Simulation summary

With r2SCAN meta-GGA, we obtain for Ir3Pt (P4/mmm) a conventional cell volume (Z = 1) of 57.91 Å³. Calculations on Ta3Mn2 (R-3m) with HSE06 hybrid DFT yield a conventional cell volume (hexagonal axes) of 226.9 Å³ and a number of atoms in the cell of 15. With MACE-MPA-0 (machine-learned potential), we obtain for Pt4Ni5PdCu2 (I4mm) a conventional cell volume (24 atoms) of 315.9 Å³. Calculations on La4Se3O4 (Amm2) with DFT-LDA yield a conventional cell volume (22 atoms) of 438.9 Å³. With MACE-MPA-0 (machine-learned potential), we obtain for Ag2CuSn3 (P63/mmc) a conventional cell volume of 269.9 Å³ and a number of atoms in the cell of 12. Calculations on Mn3Rh2Se8 (C2/m) with HISS (remark: not the ground state) yield a conventional cell volume of 582.2 Å³, a number of atoms in the cell of 26 and a volume per atom of 22.39 Å³. With DFT (PBEsol), we obtain for Ti3Mn3GeSi2 (P-62m) a conventional cell volume of 116.5 Å³, a number of formula units Z of 1 and a volume per atom of 12.95 Å³. With r²SCAN+rVV10, we obtain for MgInIO6 (P42nm) a conventional cell volume (Z = 2) of 207.4 Å³. Calculations on Ba3Tb4O9 (P21) with r2SCAN meta-GGA yield a conventional cell volume (Z = 2) of 553.9 Å³ and a volume per atom of 17.31 Å³. With DFT-LDA, we obtain for CdZnAsCl (P3m1) a conventional cell volume of 97.36 Å³ and a number of atoms in the cell of 4. Calculations on CeSi2 (Cmcm) with r2SCAN meta-GGA yield a conventional cell volume (12 atoms) of 260.2 Å³. With PET-MAD-S 1.6 (machine-learned potential), we obtain for ordered ThNI0.75Br0.25 (I4mm) a conventional cell volume of 637.7 Å³ and a number of atoms in the cell of 24. Calculations on NbRhSi (F-43m) with vdW-DF-cx yield a conventional cell volume (Z = 4) of 202.9 Å³. Calculations on Au3InO6 (R-3m) with r2SCAN meta-GGA yield a conventional cell volume (hexagonal axes) of 476.7 Å³ and a number of atoms in the cell of 30. With PET-OMat-S (machine-learned potential), we obtain for CuCo2 (C2/m) a conventional cell volume (Z = 4) of 134.0 Å³ and a volume per atom of 11.17 Å³. Calculations on ErNi3Si (I4mm) with r2SCAN meta-GGA yield a conventional cell volume (Z = 2) of 140.4 Å³ and a volume per atom of 14.04 Å³. With r2SCAN meta-GGA, we obtain for InNb6Te8 (P-6) a conventional cell volume (Z = 1) of 371.7 Å³. Calculations on B4PAsSb2 (Pmm2) with rSCAN yield a conventional cell volume of 122.0 Å³ and a number of atoms in the cell of 8. Calculations on YBiIrO5 (P-1) with r²SCAN+rVV10 yield a conventional cell volume (32 atoms) of 416.6 Å³. Calculations on MgZrIrAl (F-43m) with DFT (PBEsol) yield a conventional cell volume (Z = 4) of 261.5 Å³ and a volume per atom of 16.34 Å³. Calculations on orthorhombic As2O5 with r²SCAN+rVV10 yield a conventional cell volume of 338.0 Å³, a number of formula units Z of 4 and a volume per atom of 12.07 Å³. Calculations on ordered SrMg0.25Zn0.75 (P4/mmm) with r2SCAN meta-GGA yield a conventional cell volume (8 atoms) of 247.6 Å³. Calculations on YIn4O6 (I4/mmm) with r2SCAN meta-GGA yield a conventional cell volume of 370.5 Å³ and a number of formula units Z of 2. Calculations on BaIn6 (P4/nbm) with r2SCAN meta-GGA yield a conventional cell volume of 418.2 Å³ and a number of atoms in the cell of 14.